## orthorhombic La<sub>2</sub>PtAl (Amm2, orthorhombic)
r2SCAN meta-GGA results
states at the Fermi level per eV per atom of its element (La 5d): 1.15
states at the Fermi level per eV per atom of its element (La 4f): 0.12
states at the Fermi level per eV per atom of its element (Pt 5d): 0.23
states at the Fermi level per eV per atom of its element (Al 3p): 0.86

## hexagonal Zr<sub>3</sub>Au<sub>4</sub>Ge<sub>2</sub> (P-62m, hexagonal)
r2SCAN meta-GGA results
states at the Fermi level per eV per atom of its element (Zr 4d): 0.87
states at the Fermi level per eV per atom of its element (Au 5d): 0.088
states at the Fermi level per eV per atom of its element (Ge 4s): 0.007
states at the Fermi level per eV per atom of its element (Ge 4p): 0.12

## orthorhombic Zr<sub>2</sub>TiIr<sub>3</sub> (Imma, orthorhombic)
r2SCAN meta-GGA results
states at the Fermi level per eV per atom of its element (Zr 4d): 0.57
states at the Fermi level per eV per atom of its element (Ti 3d): 0.38
states at the Fermi level per eV per atom of its element (Ir 5d): 0.20

## rhombohedral SrCa<sub>2</sub>Ga<sub>2</sub>Al<sub>2</sub> (R-3m, rhombohedral)
r2SCAN meta-GGA results
states at the Fermi level per eV per atom of its element (Sr 4d): 0.61
states at the Fermi level per eV per atom of its element (Ca 3d): 0.50
states at the Fermi level per eV per atom of its element (Ga 4s): 0.028
states at the Fermi level per eV per atom of its element (Ga 4p): 0.17
states at the Fermi level per eV per atom of its element (Al 3p): 0.46

## Au2InTe3 (Cc)
r2SCAN+rVV10 results
states at the Fermi level per eV per atom of its element (Au 5d): 0.26
states at the Fermi level per eV per atom of its element (In 5s): 0.017
states at the Fermi level per eV per atom of its element (In 5p): 0.067
states at the Fermi level per eV per atom of its element (Te 5s): 0.009
states at the Fermi level per eV per atom of its element (Te 5p): 0.50

## tetragonal MnCu<sub>4</sub>Zn (P4/mmm, tetragonal)
r2SCAN meta-GGA results
states at the Fermi level per eV per atom of its element (Mn 3d): 0.31
states at the Fermi level per eV per atom of its element (Cu 3d): 0.069
states at the Fermi level per eV per atom of its element (Zn 3d): 0.008

## SrY3Al8 (R3m)
r2SCAN meta-GGA results
states at the Fermi level per eV per atom of its element (Sr 4d): 0.64
states at the Fermi level per eV per atom of its element (Y 4d): 1.11
states at the Fermi level per eV per atom of its element (Al 3p): 0.39

## TaNi14Sn (P4/mmm)
r2SCAN meta-GGA results
states at the Fermi level per eV per atom of its element (Ta 5d): 0.51
states at the Fermi level per eV per atom of its element (Ni 3d): 1.09
states at the Fermi level per eV per atom of its element (Sn 5s): 0.058
states at the Fermi level per eV per atom of its element (Sn 5p): 0.17

## tetragonal Ta<sub>4</sub>CoSi (I422, tetragonal)
r2SCAN meta-GGA results
states at the Fermi level per eV per atom of its element (Ta 5d): 0.74
states at the Fermi level per eV per atom of its element (Co 3d): 0.76
states at the Fermi level per eV per atom of its element (Si 3p): 0.13

## orthorhombic Pd<sub>3</sub>AuSn<sub>2</sub> (Pmc2<sub>1</sub>, orthorhombic)
r2SCAN meta-GGA results
states at the Fermi level per eV per atom of its element (Pd 4d): 0.21
states at the Fermi level per eV per atom of its element (Au 5d): 0.081
states at the Fermi level per eV per atom of its element (Sn 5s): 0.096
states at the Fermi level per eV per atom of its element (Sn 5p): 0.34

## monoclinic Sr<sub>4</sub>IrGa (C2/c, monoclinic)
r2SCAN meta-GGA results
states at the Fermi level per eV per atom of its element (Sr 4d): 0.28
states at the Fermi level per eV per atom of its element (Ir 5d): 0.14
states at the Fermi level per eV per atom of its element (Ga 4s): 0.012
states at the Fermi level per eV per atom of its element (Ga 4p): 0.42

## orthorhombic ZrAuB (Cmcm, orthorhombic)
r2SCAN meta-GGA results
states at the Fermi level per eV per atom of its element (Zr 4d): 0.50
states at the Fermi level per eV per atom of its element (Au 5d): 0.060
states at the Fermi level per eV per atom of its element (B 2p): 0.075

## hexagonal CuAl<sub>6</sub>Si<sub>2</sub> (P-62m, hexagonal)
r2SCAN meta-GGA results
states at the Fermi level per eV per atom of its element (Cu 3d): 0.10
states at the Fermi level per eV per atom of its element (Al 3p): 0.22
states at the Fermi level per eV per atom of its element (Si 3p): 0.18

## tetragonal Zr<sub>5</sub>RuSb<sub>2</sub> (I4/mcm, tetragonal)
r2SCAN meta-GGA results
states at the Fermi level per eV per atom of its element (Zr 4d): 1.16
states at the Fermi level per eV per atom of its element (Ru 4d): 0.88
states at the Fermi level per eV per atom of its element (Sb 5s): 0.014
states at the Fermi level per eV per atom of its element (Sb 5p): 0.10

## monoclinic Sc<sub>6</sub>CoAl<sub>3</sub> (P2<sub>1</sub>/m, monoclinic)
r2SCAN meta-GGA results
states at the Fermi level per eV per atom of its element (Sc 3d): 0.81
states at the Fermi level per eV per atom of its element (Co 3d): 0.22
states at the Fermi level per eV per atom of its element (Al 3p): 0.23

## tetragonal Sc<sub>5</sub>RuCu<sub>4</sub> (P4/mmm, tetragonal)
r2SCAN meta-GGA results
states at the Fermi level per eV per atom of its element (Sc 3d): 0.73
states at the Fermi level per eV per atom of its element (Ru 4d): 0.31
states at the Fermi level per eV per atom of its element (Cu 3d): 0.11

## tetragonal Nb<sub>2</sub>FePd<sub>9</sub> (P4/mmm, tetragonal)
r2SCAN meta-GGA results
states at the Fermi level per eV per atom of its element (Nb 4d): 0.96
states at the Fermi level per eV per atom of its element (Fe 3d): 0.38
states at the Fermi level per eV per atom of its element (Pd 4d): 0.097

## tetragonal Fe<sub>5</sub>Pt<sub>4</sub>Au (P4/mmm, tetragonal)
r2SCAN meta-GGA results
states at the Fermi level per eV per atom of its element (Fe 3d): 0.81
states at the Fermi level per eV per atom of its element (Pt 5d): 0.23
states at the Fermi level per eV per atom of its element (Au 5d): 0.17

## Sc2ZnS (Cmcm)
r2SCAN meta-GGA results
states at the Fermi level per eV per atom of its element (Sc 3d): 0.92
states at the Fermi level per eV per atom of its element (Zn 3d): 0.023
states at the Fermi level per eV per atom of its element (S 3p): 0.041

## BaMg2Ge2 (I4/mmm)
r2SCAN meta-GGA results
states at the Fermi level per eV per atom of its element (Ba 5d): 0.25
states at the Fermi level per eV per atom of its element (Ge 4s): 0.026
states at the Fermi level per eV per atom of its element (Ge 4p): 0.22

## tetragonal Ti<sub>5</sub>Pt<sub>4</sub>Ga (P4/mmm, tetragonal)
r2SCAN meta-GGA results
states at the Fermi level per eV per atom of its element (Ti 3d): 0.77
states at the Fermi level per eV per atom of its element (Pt 5d): 0.21
states at the Fermi level per eV per atom of its element (Ga 4s): 0.024
states at the Fermi level per eV per atom of its element (Ga 4p): 0.12

## tetragonal Sr<sub>6</sub>MgAl (I4/mmm, tetragonal)
r2SCAN meta-GGA results
states at the Fermi level per eV per atom of its element (Sr 4d): 0.63
states at the Fermi level per eV per atom of its element (Al 3p): 0.80

## monoclinic SrAu<sub>11</sub>Sn (C2/m, monoclinic)
r2SCAN meta-GGA results
states at the Fermi level per eV per atom of its element (Sr 4d): 0.28
states at the Fermi level per eV per atom of its element (Au 5d): 0.073
states at the Fermi level per eV per atom of its element (Sn 5s): 0.084
states at the Fermi level per eV per atom of its element (Sn 5p): 0.44

## Cu2TiSn (P4/mmm)
r2SCAN meta-GGA results
states at the Fermi level per eV per atom of its element (Cu 3d): 0.14
states at the Fermi level per eV per atom of its element (Ti 3d): 1.03
states at the Fermi level per eV per atom of its element (Sn 5s): 0.021
states at the Fermi level per eV per atom of its element (Sn 5p): 0.14

## trigonal Hf<sub>2</sub>NiCu<sub>3</sub>In<sub>2</sub> (P3m1, trigonal)
r2SCAN meta-GGA results
states at the Fermi level per eV per atom of its element (Hf 5d): 0.64
states at the Fermi level per eV per atom of its element (Ni 3d): 0.41
states at the Fermi level per eV per atom of its element (Cu 3d): 0.087
states at the Fermi level per eV per atom of its element (In 5s): 0.011
states at the Fermi level per eV per atom of its element (In 5p): 0.26

## orthorhombic La<sub>4</sub>Bi<sub>2</sub>SeS (Imma, orthorhombic)
r2SCAN+rVV10 results
states at the Fermi level per eV per atom of its element (La 5d): 0.51
states at the Fermi level per eV per atom of its element (La 4f): 0.10
states at the Fermi level per eV per atom of its element (Bi 6s): 0.001
states at the Fermi level per eV per atom of its element (Bi 6p): 0.11
states at the Fermi level per eV per atom of its element (Se 4p): 0.038
states at the Fermi level per eV per atom of its element (S 3p): 0.034

## monoclinic Na<sub>2</sub>MnCrTe<sub>4</sub> (P2/m, monoclinic)
r2SCAN+rVV10 results
states at the Fermi level per eV per atom of its element (Mn 3d): 0.31
states at the Fermi level per eV per atom of its element (Cr 3d): 0.11
states at the Fermi level per eV per atom of its element (Te 5s): 0.009
states at the Fermi level per eV per atom of its element (Te 5p): 0.41

## tetragonal LaAg<sub>2</sub>Zn<sub>4</sub> (I4/mmm, tetragonal)
r2SCAN meta-GGA results
states at the Fermi level per eV per atom of its element (La 5d): 0.65
states at the Fermi level per eV per atom of its element (La 4f): 0.12
states at the Fermi level per eV per atom of its element (Ag 4d): 0.041
states at the Fermi level per eV per atom of its element (Zn 3d): 0.005

## cubic CaCoP (P2<sub>1</sub>3, cubic)
r2SCAN meta-GGA results
states at the Fermi level per eV per atom of its element (Ca 3d): 0.12
states at the Fermi level per eV per atom of its element (Co 3d): 0.44
states at the Fermi level per eV per atom of its element (P 3p): 0.16

## monoclinic Sr<sub>2</sub>C<sub>2</sub>At (C2/c, monoclinic)
r2SCAN+rVV10 results
states at the Fermi level per eV per atom of its element (Sr 4d): 0.83
states at the Fermi level per eV per atom of its element (C 2p): 0.39
states at the Fermi level per eV per atom of its element (At 6p): 0.046

## WMo3B4 (Amm2)
r2SCAN meta-GGA results
states at the Fermi level per eV per atom of its element (W 5d): 0.61
states at the Fermi level per eV per atom of its element (Mo 4d): 0.76
states at the Fermi level per eV per atom of its element (B 2p): 0.089

## W3Ru (Pm-3n)
r2SCAN meta-GGA results
states at the Fermi level per eV per atom of its element (W 5d): 0.86
states at the Fermi level per eV per atom of its element (Ru 4d): 1.19